DFT results

AcCo4O8 [C2/m] / r²SCAN+U / electron effective mass: 8.60 m_e
C2H4Li2N2O6S [P21/c] / r²SCAN+rVV10 / electron effective mass: 4.90 m_e
Tl2PuSbSe4 [P2/m] / r²SCAN+rVV10 / electron effective mass: 0.27 m_e
LaLiCdAs2 [P3m1] / WC / electron effective mass: 0.43 m_e
SrCa2Cl6 [P-31m] / r²SCAN+rVV10 / electron effective mass: 0.94 m_e
C12H10Cl2ZnN2O4 [P-1], uniaxially strained by +1.5% along [100] / r²SCAN+D3(BJ) / electron effective mass: 2.73 m_e
Rb2AgSrCl5 [Cmc21] / r²SCAN+rVV10 / electron effective mass: 0.47 m_e
Na2LiZnCl5 [Cmc21] / r²SCAN / electron effective mass: 0.47 m_e
CaS3 [Aea2] / PBEsol+D3(BJ) / electron effective mass: 0.58 m_e
cubic BAs [F-43m] / mBJ / electron effective mass: 0.31 m_e
CsScMnCl6 [P312] / r²SCAN+rVV10 (remark: doubtful) / electron effective mass: 3.96 m_e
BaGa2S2Se2 [Cccm] / LDA / electron effective mass: 0.43 m_e
4H-BaMnO3 [P63/mmc] / r²SCAN+U / electron effective mass: 2.20 m_e
KBC [P-6m2] / r²SCAN / electron effective mass: 0.21 m_e
CsRb2KSb2O5 [Cm] / r²SCAN / electron effective mass: 1.50 m_e
LiMgAl3H12 [P21/c] / r²SCAN / electron effective mass: 1.50 m_e
Ba2AlNbO6 [Fm-3m], (111) in-plane biaxial strain of +2%, no out-of-plane cell relaxation / LAK (remark: doubtful: the result may have an error that comes from the set-up or the analysis) / electron effective mass: 1.21 m_e
Ba6SeSTe4 [C2/m] / optB88-vdW (remark: doubtful) / electron effective mass: 0.39 m_e
La2ScAlO6 [R-3] / GGA-PBEsol (remark: doubtful) / electron effective mass: 2.36 m_e
PdCrO4 [C2/c] / r²SCAN / electron effective mass: 4.50 m_e
C9H14Br5Cu2N [P-1] / r²SCAN+rVV10 / electron effective mass: 17.00 m_e
LaCuSe2 [P21/c] / r²SCAN+rVV10 / electron effective mass: 0.32 m_e
PNBr2 [Cmc21] / PBEsol+D3(BJ) / electron effective mass: 1.78 m_e
CsRb2BiF6 [R3] / HSEsol / electron effective mass: 1.30 m_e
KMg4Bi3 [P4/mmm] / r²SCAN / electron effective mass: 0.40 m_e
MnCmGeO5 [P-1] / r²SCAN+U / electron effective mass: 3.00 m_e
ordered W0.5Mo0.5O3 [R3m] / HSE / electron effective mass: 0.84 m_e
C12H10Br2O6 [P21/c] / r²SCAN+rVV10 / electron effective mass: 6.70 m_e
Pb2SrS3 [Immm] / SOGGA11 (remark: doubtful) / electron effective mass: 0.26 m_e
Rb4VSe4 [P42/nmc] / r²SCAN+rVV10 / electron effective mass: 7.80 m_e
K4AgBr5 [I4] / r²SCAN+rVV10 / electron effective mass: 0.42 m_e
perovskite SrTaO2N [I4/mcm] / r²SCAN / electron effective mass: 0.50 m_e